Computed values

RbAuPo in P63/mmc by r2SCAN+rVV10 => formation energy -0.60 eV/atom